First-principles data

When MnCs₂SiSe₄ (space group Fddd) is calculated with r2SCAN+rVV10, the E_form is -1.1 eV atom⁻¹.

We ran r2SCAN with HSE06 band edges on oxygen-site nitrogen in WMg₃O₆ (space group R3̄) (18f site at (0.02, 0.19, 0.89)) (remark: further charges may be stable) and found that its 300 K emission peak width (FWHM) for capture of a CBM electron by the 0 charge state is 0.79 eV.

We ran r2SCAN shifted to the HSE06 gap on Mn₂Na₂OSe₂ (space group I4/mmm) and found that its refractive index perpendicular to the c axis at 589 nm is 2.41 and its real part of the refractive index for E ∥ c at 589 nm is 2.37.

When conduction-band electrons in WTa₂Ba₄O₁₂ (space group R3m) is calculated with HSE06 + SOC, the largest ratio of power factor to scattering time at 300 K is 4.9 ×10¹⁰ W/(m K² s), the largest ratio of power factor to scattering time at 600 K is 12 ×10¹⁰ W/(m K² s) and the largest ratio of power factor to scattering time at 900 K is 22 ×10¹⁰ W/(m K² s).

When Zn₆PdIr₂ (space group P3̄1m) is calculated with r2SCAN, the average Bader volume per Ir atom is 19.1 Å^3, the average Bader volume per Pd atom is 17.1 Å^3 and the average Bader volume per Zn atom is 11.3 Å^3.

We ran HSE06 on the (101̄) surface of CuBiCaS₃ (space group P2₁/m) (outermost layer Ca, subsurface S, from the bulk band edges) and found that its conduction band minimum below the vacuum level is 1.9 eV.

When oxygen-site nitrogen in pseudowollastonite (CaSiO₃) (space group C2/c) (at (0.11, 0.33, 0.12), Wyckoff 8f, defect E_form minimized over allowed chemical potentials) is calculated with r2SCAN with HSE06 band edges (remark: further charges may be stable), the defect formation energy of the 0 charge state for EF at the valence band edge is 2.44 eV and the defect formation energy of the -1 charge state for EF at the valence band edge is 4.69 eV.

When a hydrogen self-interstitial in alpha-KHF₂ (space group I4/mcm) is calculated with HSE06, the ε(-1/+1) − Ev is 6.25 eV and the Ec − ε(-1/+1) is 3.14 eV.

When Th2O(PO4)2 (space group Cmce) is calculated with r2SCAN, the square root of the per-axis mean-square displacement (MSD) of Th at 0 K is 0.028 Å, the square root of the per-axis mean-square displacement (MSD) of P at 0 K is 0.039 Å and the square root of the per-axis mean-square displacement (MSD) of O at 0 K is 0.065 Å.

When MgAl3SbO8 (space group R-3m) is calculated with r2SCAN, the density is 4.34 g/cm3, the energy relative to competing phases is 232 meV per atom and the energy of cohesion is 5.50 eV atom⁻¹.

When PtHgO₂ (space group R3̄m) is calculated with HSE06, the calculated electronic band gap Eg with SOC included is 0.00 eV.

When La2Zr2O5S2 (space group I4/mmm) is calculated with HSE06, the calculated band-gap energy is 3.3 eV.

We ran HSE06 on neutral arsenic on the zinc site in ZnCaAsH (space group R3̄m) (supercell size: 56 atoms, reference: pure elements) (remark: doubtful: it includes the strain energy of another functional's geometry) and found that its defect formation enthalpy ΔHf is 2.4 eV.

When CrTa₃ (space group P4/mmm) ((100) plane strained biaxially by -2%) is calculated with PBEsol, the volume is 16 Å^3/atom.

When YbRbSiS₄ (space group P2₁2₁2₁) is calculated with r2SCAN+rVV10, the 3p orbital population per S atom (occupied states) is 4.7 and the S 3p-band center vs. VBM (occupied states) is -1.87 eV.

We ran r2SCAN on IrNdGe₂ (space group Immm) and found that its bulk resistivity times mean free path along the axis where the product is largest is 47.8 ×10⁻¹⁶ Ω m².

When a film of Al(111) on V₂O₅(001) is calculated with r2SCAN+rVV10 (remark: this method failed a lab check: work of separation), the work of separation is 2.61 J/m^2.

When ordered HgGeAs₁.₅P₀.₅ (space group C2) (600 K) is calculated with r2SCAN+rVV10, the cubic anharmonic force as a percentage of the harmonic force at classical thermal displacements is 27, the percent of heat-carrying phonon scattering due to four-phonon processes is 41 and the percentage of lattice thermal conductivity from wave-like tunnelling is 20.

We ran r2SCAN+rVV10 with HSE06 band edges on Pnma Li3PO4(100) on Pmn21 Cu2HgSiS4(110) and found that its barrier height for holes going from Li₃PO₄ to Cu₂HgSiS₄ is -2.12 eV and its barrier height for electrons going from Cu₂HgSiS₄ to Li₃PO₄ is 4.20 eV.

We ran HSE06 on BaZnS₂O₈ (space group P3̄) and found that its calculated Eg^dir is 7.66 eV and its calculated electronic band gap Eg with SOC included is 7.35 eV.

When oxygen-site nitrogen (5-fold site) in TiSrO₃ (space group Imma) (doped with 4.17% nitrogen) is calculated with PBEsol, the net μ_spin per cell is 1 μ_B and the largest local spin magnetic moment μ_spin is 0.499 μ_B.

When LiZnP(110) covered by CdTe(110) is calculated with r2SCAN+rVV10 with HSE06 band edges, the barrier height for holes going from CdTe to LiZnP is -0.43 eV and the barrier height for electrons going from LiZnP to CdTe is -0.99 eV.

We ran r2SCAN on ZrB3 (space group P63/mmc) and found that its density is 4.63 g/cm3, its energy relative to competing phases is 401 meV per atom, its energy of cohesion is 6.46 eV atom⁻¹ and its DOS at the Fermi level is 0.36 per eV per atom.

We ran r2SCAN on Au₅PtY₄Ca₂ (space group I4/mmm) and found that its density is 9.756 g/cm3, its average nearest-neighbor distance ⟨dNN⟩ is 3.062 Å, its unit cell dimension a is 5.063 Å, its cell length c is 21.46 Å, its average distance d_avg from Au to the 13 nearest atoms is 3.272 Å and its average distance d_avg from Pt to the 13 nearest atoms is 3.240 Å.

We ran r2SCAN with the gap of HSE06, with independent particles on NaCaTiTaO6 (space group P21) and found that its 365 nm k value of the film is 0.00 and its refractive index n of the film at 365 nm is 2.34.

We ran r2SCAN+rVV10 on C14H8O2N2Br2 (space group P-1) and found that its E_hull is 276 meV per atom, its energy of cohesion is 5.30 eV atom⁻¹ and its density is 2.18 g/cm3.

When interstitial vanadium diffusion in corundum Al₂O₃ (2+ charge state, unpaired electrons: 3) is calculated with HSE06, the migration energy barrier along the [0 0 1] direction is 3.35 eV.

When In₂N (space group R3̄m) is calculated with PBEsol, the D(E) averaged from about 0.2 eV below to about 0.2 eV above EF is 0.265 states/eV per atom.

When ML MoTe₂/Zr(0001) is calculated with r2SCAN+rVV10 with HSE06 band edges (remark: this method failed a lab check: a barrier's change between two contacts, against spectra), the ΦBn is 0.584 eV and the ΦBp is 0.792 eV.

When TlF (space group Fm3̄m) is calculated with r2SCAN with the gap of HSE06, with independent particles, the 193 nm k value of the film is 1.07 and the refractive index n of the film at 193 nm is 2.14.

We ran r2SCAN on YCoSn (space group Pnma) and found that its largest local spin moment inside an integration sphere is 1.64 μ_B, its average spin splitting in the highest 1 eV of occupied states is 0.048 eV, its average spin splitting in the lowest 1 eV of unoccupied states is 0.063 eV, its maximum current spin polarization is 8 % and its energy of the lowest competing magnetic order relative to the lowest altermagnetic order is 12 meV per magnetic atom.

When Ag₂MgSiSSe₃ (space group Cm) is calculated with MACE-MPA-0 (machine-learned potential), the E_form is -0.5 eV atom⁻¹.